Simulation summary

Compound  Space group  Theory  Result
LaK2RbI6  R3  MACE-MPA-0 (machine-learned potential)  cell volume (hexagonal axes) 1593 Å³; number of atoms in the cell 30; volume per atom 53.11 Å³
Ni2Pt8RuIrSi8  Pm  DFT (PBEsol)  volume of the conventional unit cell 282.3 Å³; number of atoms in the cell 20
AlGaBaS4  P4/nbm  HSE06 hybrid DFT  volume of the unit cell 363.8 Å³; number of atoms in the cell 14
BiAuPd2  Fm-3m  PET-OMat-S (machine-learned potential)  cell volume (16 atoms) 299.2 Å³
Zn2AuCa2P3  P63/mmc  r2SCAN meta-GGA  cell volume V 318.6 Å³; number of formula units Z 2; volume per atom 19.91 Å³
IrNdSi3  I4mm  r2SCAN meta-GGA  cell volume 177.0 Å³; number of atoms in the cell 10
Cu2PbO2  C2/c  r2SCAN+U+rVV10  volume of the conventional unit cell 293.6 Å³; number of atoms in the cell 20; volume per atom 14.68 Å³
HfCoCu2Se4  I-42m  DFT (PBEsol)  conventional cell volume 345.7 Å³; number of formula units Z 2
BaMn2Ge2  I4/mmm  DFT (PBEsol)  volume of the unit cell (10 atoms) 201.8 Å³; volume per atom 20.18 Å³
ZrZnCs2Se4  Fddd  r2SCAN meta-GGA  conventional cell volume (64 atoms) 3303 Å³
Ni9FeLa2  Immm  r2SCAN meta-GGA  cell volume V 340.8 Å³; number of atoms in the cell 24; volume per atom 14.20 Å³
Sc2Se2Te  Immm  DFT (PBEsol)  unit cell volume 258.0 Å³; number of atoms in the cell 10; volume per atom 25.80 Å³